Simulation summary

r2SCAN run on pyrite-type SiP2 finished: unit-cell volume = 187.7 Å³, number of atoms in the cell = 12, volume per atom = 15.64 Å³
PBEsol run on wulfenite (PbMoO4) (I4_1/a, No. 88) finished: unit-cell volume = 352.6 Å³, number of formula units Z = 4, volume per atom = 14.69 Å³
PBE+U run on NdTbCo2O6 (Pmc2_1, No. 26) finished: unit-cell volume = 227.0 Å³, number of formula units Z = 2, volume per atom = 11.35 Å³
MACE-MPA-0 (machine-learned potential) run on BaPb3Cu4Te8 (I4mm, No. 107) finished: unit-cell volume = 983.9 Å³, number of atoms in the cell = 32, volume per atom = 30.75 Å³